First-principles data

orthorhombic Co6 F11 O1 [Amm2]
functional: r2SCAN+U
electron effective mass for density of states calculations: 10 m_0
effective conduction band density of states (300 K): 8.4e+20 cm^-3
energy distance to the next-lowest conduction band with the same spin orientation: 0.35 eV
energy separation to the opposite-spin conduction band minimum: 2.30 eV
mh*: 8.7 m_0
density-of-states mass md* for holes: 5.8 m_0

trigonal ordered W0.5Mo0.5Se0.5S1.5 [P3m1]
functional: r2SCAN+rVV10
electron effective mass for density of states calculations: 1.3 m_0
effective conduction band density of states (300 K): 3.7e+19 cm^-3
energy difference between the first and second conduction bands: 0.34 eV
mh*: 0.91 m_0
density-of-states mass md* for holes: 0.83 m_0
effective valence band density of states (300 K): 1.9e+19 cm^-3

monoclinic K4 N8 Ti1 U3 [C2]
functional: DFT-r2SCAN
electron effective mass for density of states calculations: 16 m_0
effective conduction band density of states (300 K): 1.6e+21 cm^-3
energy distance to the next-lowest conduction band with the same spin orientation: 0.00 eV
mh*: 41 m_0
density-of-states mass md* for holes: 21 m_0
effective valence band density of states (300 K): 2.4e+21 cm^-3

CsTlV2Br8 [R-3]
functional: r2SCAN+U+rVV10
electron effective mass for density of states calculations: 9.6 m_0
effective conduction band density of states (300 K): 7.5e+20 cm^-3
energy distance to the next-lowest conduction band with the same spin orientation: 0.00 eV
energy separation to the opposite-spin conduction band minimum: 0.92 eV
mh*: 3.9 m_0
density-of-states mass md* for holes: 5.3 m_0

trigonal O6 Pb2 Te1 [P-31c]
functional: DFT-r2SCAN
electron effective mass for density of states calculations: 0.44 m_0
effective conduction band density of states (300 K): 7.3e+18 cm^-3
energy difference between the first and second conduction bands: 0.72 eV
mh*: 0.75 m_0
density-of-states mass md* for holes: 1.2 m_0
effective valence band density of states (300 K): 3.1e+19 cm^-3

monoclinic C6H3ClF3NO [P2_1/c]
functional: r2SCAN+rVV10
electron effective mass for density of states calculations: 17 m_0
effective conduction band density of states (300 K): 1.8e+21 cm^-3
energy difference between the first and second conduction bands: 0.00 eV
mh*: 25 m_0
density-of-states mass md* for holes: 12 m_0
effective valence band density of states (300 K): 1.1e+21 cm^-3

trigonal Be2 H8 La1 Li1 [P-3]
functional: DFT-r2SCAN
electron effective mass for density of states calculations: 2.9 m_0
effective conduction band density of states (300 K): 1.3e+20 cm^-3
energy difference between the first and second conduction bands: 0.00 eV
mh*: 1.2 m_0
density-of-states mass md* for holes: 4.4 m_0
effective valence band density of states (300 K): 2.4e+20 cm^-3

InAlSe2 [P-1]
functional: r2SCAN+rVV10
electron effective mass for density of states calculations: 0.56 m_0
effective conduction band density of states (300 K): 1e+19 cm^-3
energy difference between the first and second conduction bands: 1.22 eV
mh*: 0.37 m_0
density-of-states mass md* for holes: 0.51 m_0
effective valence band density of states (300 K): 9.2e+18 cm^-3

monoclinic Mn1 O8 Se2 Tl1 [C2/m]
functional: DFT-r2SCAN
electron effective mass for density of states calculations: 7.6 m_0
effective conduction band density of states (300 K): 5.2e+20 cm^-3
energy distance to the next-lowest conduction band with the same spin orientation: 1.76 eV
mh*: 10 m_0
density-of-states mass md* for holes: 13 m_0
effective valence band density of states (300 K): 1.1e+21 cm^-3

rhombohedral La2 Mn1 O6 Zn1 [R-3]
functional: r2SCAN+U
electron effective mass for density of states calculations: 2.9 m_0
effective conduction band density of states (300 K): 1.2e+20 cm^-3
energy distance to the next-lowest conduction band with the same spin orientation: 0.50 eV
mh*: 1.5 m_0
density-of-states mass md* for holes: 7.7 m_0
effective valence band density of states (300 K): 5.3e+20 cm^-3

rhombohedral B1 Na1 S2 [R-3c]
functional: DFT-r2SCAN
electron effective mass for density of states calculations: 7.9 m_0
effective conduction band density of states (300 K): 5.6e+20 cm^-3
energy difference between the first and second conduction bands: 0.00 eV
mh*: 0.85 m_0
density-of-states mass md* for holes: 1.1 m_0
effective valence band density of states (300 K): 2.8e+19 cm^-3

triclinic Ag1 Al1 O8 Si3 [P-1]
functional: DFT-r2SCAN
electron effective mass for density of states calculations: 0.54 m_0
effective conduction band density of states (300 K): 1e+19 cm^-3
energy difference between the first and second conduction bands: 2.04 eV
mh*: 22 m_0
density-of-states mass md* for holes: 15 m_0
effective valence band density of states (300 K): 1.5e+21 cm^-3

monoclinic Hg2 Li3 O6 Sb1 [C2/m]
functional: DFT-r2SCAN
electron effective mass for density of states calculations: 0.34 m_0
effective conduction band density of states (300 K): 5e+18 cm^-3
energy difference between the first and second conduction bands: 3.57 eV
mh*: 1.5 m_0
density-of-states mass md* for holes: 2.4 m_0
effective valence band density of states (300 K): 9.5e+19 cm^-3

Mn2F7 [C2/m]
functional: r2SCAN+U
electron effective mass for density of states calculations: 1.9 m_0
effective conduction band density of states (300 K): 6.7e+19 cm^-3
energy distance to the next-lowest conduction band with the same spin orientation: 0.52 eV
energy separation to the opposite-spin conduction band minimum: 2.15 eV
mh*: 2.5 m_0
density-of-states mass md* for holes: 3.3 m_0

tetragonal ordered Sr0.5Ca0.5MgF4 [I-4]
functional: DFT-r2SCAN
electron effective mass for density of states calculations: 0.55 m_0
effective conduction band density of states (300 K): 1e+19 cm^-3
energy difference between the first and second conduction bands: 2.13 eV
mh*: 11 m_0
density-of-states mass md* for holes: 23 m_0
effective valence band density of states (300 K): 2.8e+21 cm^-3

tetragonal Cu2 O5 Ru1 [P4mm]
functional: r2SCAN+rVV10
electron effective mass for density of states calculations: 2.3 m_0
effective conduction band density of states (300 K): 8.8e+19 cm^-3
energy distance to the next-lowest conduction band with the same spin orientation: 1.07 eV
mh*: 0.53 m_0
density-of-states mass md* for holes: 2.1 m_0
effective valence band density of states (300 K): 7.7e+19 cm^-3